Calculated properties

Q: What does r2SCAN+SOC give for electrons in BaB12H12 [P31c]?
A: The S (300 K, doping 1e+18 cm⁻³) is -470 uV/K, the S (300 K, doping 1e+19 cm⁻³) is -280 uV/K, the S (300 K, doping 1e+20 cm⁻³) is -143 uV/K and the S (300 K, doping 1e+21 cm⁻³) is -102 uV/K.

Q: What does r2SCAN+SOC give for electrons in Zr2Ni2GaBi [I-42d] (remark: The undoped crystal's own electrons and holes change the coefficient by 10 μV/K or more up to 10¹⁸ per cm³ at 600 K and up to 10¹⁹ at 900 K, and the second set's often at heavier doping and lower temperature too. Those values hang on the gap, and on giving electrons and holes the same relaxation time. HSE06 gives these bands a gap of 0.60 eV)?
A: The S (300 K, doping 1e+18 cm⁻³) is -560 uV/K, the S (300 K, doping 1e+19 cm⁻³) is -364 uV/K, the S (300 K, doping 1e+20 cm⁻³) is -185 uV/K and the S (300 K, doping 1e+21 cm⁻³) is -50 uV/K.